| Crystal | Symmetry | Theory | Remark | Result |
|---|---|---|---|---|
| Ni3PtO6 | R3 | r2SCAN+U | - | unit-cell volume (hexagonal axes) 296.7 Å³; number of atoms in the cell 30 |
| Mg1 Te2 Zn1 | P-4m2 | PBEsol | - | unit-cell volume (4 atoms) 122.5 Å³ |
| Ge1 Si3 | P-4m2 | GFN1-xTB (tight binding) | - | unit-cell volume 180.2 Å³; number of formula units Z 2; volume per atom 22.53 Å³ |
| Cr1 Cu3 Mn2 O6 | C2/m | PBE+U | - | unit-cell volume (24 atoms) 285.6 Å³ |
| Ga1 P1 | - | RPBE+SOC | - | unit-cell volume (8 atoms) 171.2 Å³ |
| Ba3Os5O15 | P4/mbm | PBEsol | - | unit-cell volume 583.3 Å³; number of formula units Z 2 |
| Al1 La1 Pt1 | P4/nmm | PBEsol | - | unit-cell volume (Z = 2) 129.0 Å³; volume per atom 21.50 Å³ |
| trigonal BaSi2 | P-3m1 | r2SCAN | - | unit-cell volume 76.56 Å³; number of atoms in the cell 3; volume per atom 25.52 Å³ |
| B8 Co3 Ta7 | P6/mmm | PBE | - | unit-cell volume 195.3 Å³; number of atoms in the cell 18 |
| As2 Ge1 Pb1 | I-42d | optB86b-vdW | - | unit-cell volume 417.4 Å³; number of formula units Z 4 |
| C1 Ca6 Mg2 N1 | P4/mmm | HSE06 | - | unit-cell volume 264.2 Å³; number of formula units Z 1; volume per atom 26.42 Å³ |
| As3 Cu1 Ge12 Si16 | P1 | r2SCAN | - | unit-cell volume (32 atoms) 679.4 Å³ |
| RhSn4 | P3121 | PBEsol | - | unit-cell volume 342.1 Å³; number of atoms in the cell 15 |
| Rb2CdNiF6 | Fm-3m | LDA+U | not the ground state | unit-cell volume 566.7 Å³; number of formula units Z 4 |
| cubic BAs | F-43m | LAK | - | unit-cell volume 112.7 Å³; number of formula units Z 4 |
| C1 Zr3 | P6322 | SevenNet-l3i5 (machine-learned potential) | - | unit-cell volume (Z = 2) 154.7 Å³ |
| Al8 Co2 Fe1 | Immm | r2SCAN | - | unit-cell volume (22 atoms) 299.0 Å³ |
| Ag1 Na2 Sb1 | Cmcm | r2SCAN | - | unit-cell volume 419.4 Å³; number of atoms in the cell 16 |
| Cs2 F6 Pd1 | Fm-3m | r2SCAN | - | unit-cell volume (36 atoms) 725.5 Å³; volume per atom 20.15 Å³ |
| B4N2PAs | P3m1 | MS-B86bl | - | unit-cell volume 74.96 Å³; number of formula units Z 1 |
| Al5 Ni3 Pt2 | P4/mmm | PBEsol | - | unit-cell volume 127.8 Å³; number of atoms in the cell 10 |
| Sb2 Sn1 Zn1 | I-42d | PET-OMat-S (machine-learned potential) | - | unit-cell volume 525.2 Å³; number of formula units Z 4 |
| F2 N1 Ru1 | C2/m | r2SCAN+rVV10 | - | unit-cell volume (Z = 8) 362.6 Å³ |
| Al1 Zr3 | Pm-3n | PET-OMat-S (machine-learned potential) | - | unit-cell volume (Z = 2) 169.9 Å³ |
| Au3 Cu3 Ga1 | P63/m | PBEsol | - | unit-cell volume 201.6 Å³; number of atoms in the cell 14 |
| Cu2 K1 Se4 Ta1 | Ama2 | r2SCAN+rVV10 | - | unit-cell volume 810.2 Å³; number of atoms in the cell 32 |
| Ta2Se2S | R3m | r2SCAN+rVV10 | - | unit-cell volume (hexagonal axes, 15 atoms) 286.6 Å³; volume per atom 19.11 Å³ |
| Lu2CdS4 | Fd-3m | PBE | - | unit-cell volume (56 atoms) 1372 Å³; volume per atom 24.51 Å³ |
| TaCrN2 | P-6m2 | MACE-MPA-0 (machine-learned potential) | - | unit-cell volume 40.17 Å³; number of atoms in the cell 4 |
| As1 Mg2 Mn2 P1 | Pnma | PBE | - | unit-cell volume 370.8 Å³; number of formula units Z 4 |
| InAl3O6 | Cm | PBEsol | - | unit-cell volume 213.7 Å³; number of atoms in the cell 20 |
| Si1 Sn1 | F-43m | r2SCAN | - | unit-cell volume 217.7 Å³; number of formula units Z 4 |